formula	symmetry	method	remark	result
Cd2Pt5U	#123	r²SCAN	-	magnetic moment per formula unit 0.00 μB
AuCu3-type Pt3Tm	-	vdW-DF2	4f moments left out	total spin moment 0.00 μB/formula unit
Pd6NiTe	#225	PBEsol	the magnetic order is undecided	magnetic moment 0.81 μB/formula unit
L12 Al3Y	#221	BEEF-vdW	-	total magnetic moment per formula unit 0.00 μB
RbBa2NpS5	Immm	r2SCAN+rVV10	-	magnetic moment per formula unit 0.00 μB
Mg2RuO4	P4122	r²SCAN	-	magnetic moment 0.00 μB/formula unit
SbFeO3	#99	vdW-DF-cx	-	net magnetic moment 0.00 μB per formula unit
Al2CoIr	#123	TASK	-	magnetic moment per formula unit 0.38 μB